Simulation summary

Cu5RuWNb (space group Pmm2, orthorhombic) by MACE-MPA-0 (machine-learned potential) (remark: without LO-TO splitting) -> top optical phonon 223 cm-1
Cd3P2O8 (space group P-1, triclinic) by DFT-r2SCAN -> energy of formation -2.03 eV/atom
K3CsAs2O5 (space group Cm, monoclinic) by DFT-r2SCAN -> mean Bader basin volume (Cs) 34.9 Å³, mean Bader basin volume (K) 20.3 Å³, mean Bader basin volume (As) 21.6 Å³, mean Bader basin volume (O) 17.6 Å³
Pt4Sb3As (space group P-6m2, hexagonal) by DFT-r2SCAN -> reflectance (450 nm) 61 %, reflectance (550 nm) 66 %, reflectance (633 nm) 72 %, reflectance (650 nm) 73 %
Cu2Ir3(0001) slab (space group R-3m, rhombohedral), 10.7 Å film by DFT-PBEsol -> density of states within about 0.2 eV of the Fermi level 1.560 states/eV per atom
Ru2PuYb (space group R-3m, rhombohedral) by DFT-r2SCAN -> absorption of a small sphere in water (400 to 700 nm) 12 μm²/μm³, absorption of a small sphere in water (700 to 1350 nm) 4.9 μm²/μm³
Eu6Mg7H26 (space group C2/m) by r2SCAN shifted to the HSE06 gap -> calculated onset above band gap 0.14 eV, onset of direct absorption at 10 per μm 2.40 eV, direct absorption at 589 nm 0.023 per μm, efficiency of an ideal solar cell 0.5 μm thick by direct absorption 17.2 %
AlGa2N2P (space group Cm, monoclinic) by DFT-PBEsol -> lattice constant a 11.21 Å, lattice constant b 3.366 Å, lattice constant c 4.737 Å, density 4.595 g/cm³, mean distance to the nearest neighbour 1.997 Å, β of the conventional cell 114.3 °
SnHfS3 (space group Pnma, orthorhombic) by HSE06+D3 -> calculated band gap 1.41 eV
beta-TaON (space group P21/c) by r2SCAN+rVV10 with independent particles and HSE06's gap -> Abbe number 16.8, spread of the onset of absorption between polarisations 0.24 eV, electronic permittivity by independent particles 7.19, limiting solar efficiency of a film 500 nm thick 1.4 %, absorption coefficient at 589 nm 0.00 per μm
MgBaB2O5 (space group P2_1/c, monoclinic) by DFT-r2SCAN -> elastic constant (C11) 76.4 GPa, elastic constant (C12) 44.3 GPa, elastic constant (C13) 49.1 GPa, elastic constant (C22) 179 GPa, elastic constant (C23) 54.1 GPa, elastic constant (C33) 178 GPa
TlLa2NbW2O12 (space group C2/c) by DFT-r2SCAN -> calculated least direct gap 3.55 eV
ReTeS (space group F-43m, cubic) by r2SCAN with spin–orbit coupling (remark: The undoped crystal's own electrons and holes change the coefficient by 10 μV/K or more up to 10¹⁹ per cm³ at 300 K, up to 10¹⁹ at 600 K and up to 10²⁰ at 900 K, and the second set's often at heavier doping and lower temperature too. Those values hang on the gap, and on giving electrons and holes the same relaxation time. r2SCAN usually makes a gap too narrow. HSE06 gives these bands a gap of 0.43 eV) -> undoped Seebeck coefficient (300 K) 42 μV/K, undoped Seebeck coefficient (600 K) 95 μV/K, undoped Seebeck coefficient (900 K) 122 μV/K
Co6IrTa (space group P4/mmm, tetragonal) by DFT-r2SCAN -> net moment 1.13 μB/atom
AgCu2Au9 (space group Cmmm, orthorhombic) by DFT-PBEsol -> energy of formation -0.01 eV/atom
BaGaGeH (space group P3m1) by r2SCAN shifted to the HSE06 gap -> refractive index at long wavelengths 3.74, electronic permittivity 14.0, refractive index at 589 nm 4.22, birefringence at long wavelengths 0.754, birefringence at 589 nm 0.521, onset of direct absorption at 1 per μm 0.90 eV
Cr2MgSe4 (space group C2/m, monoclinic) by DFT-r2SCAN -> energy of formation -1.02 eV/atom
CaSc2S3 (space group P-3m1) by DFT-r2SCAN -> nearest neighbours (Sc–S) 2.58 Å, nearest neighbours (Ca–S) 2.78 Å
C9H8N2O7 (space group Fdd2, orthorhombic) by r2SCAN+rVV10 -> mean electron mass 11.00 m_e
GaSi3C3N (space group Pm, monoclinic) by DFT-r2SCAN -> field gradient Vzz (Ga) 7.99 ×10²¹ V/m², field gradient's asymmetry (Ga) 0.90, quadrupole coupling size (Ga) 33.0 MHz, highest NQR line (Ga) 18.6 MHz, field gradient Vzz (N) 0.96 ×10²¹ V/m², field gradient's asymmetry (N) 0.97
cubic BaF2 (space group Fm-3m) by G0W0+BSE -> binding energy of the lowest direct exciton 1.256 eV, energy of the lowest bright exciton 8.669 eV, refractive index at 589 nm with excitons 1.577; vs experimental value: refractive index = 1.48 (average index)
SrSiO3 (space group P-1, triclinic) by DFT-HSE06 -> calculated least direct gap 6.19 eV, calculated band gap with spin-orbit coupling 6.19 eV
MgAsSe3 (space group R-3, rhombohedral) by r2SCAN+rVV10 shifted to the HSE06 gap -> refractive index at 589 nm (across c) 3.19, refractive index at 589 nm (along c) 2.66
SnAg3 (space group P-6m2, hexagonal) by DFT-r2SCAN (remark: metallic, and in good metals electrons carry most of the heat) -> bulk over shear modulus 6.50, longitudinal sound speed 3.19 km/s, transverse sound speed 1.14 km/s, mean sound speed 1.30 km/s, Debye temperature 143 K, minimum lattice thermal conductivity 0.42 W/(m K)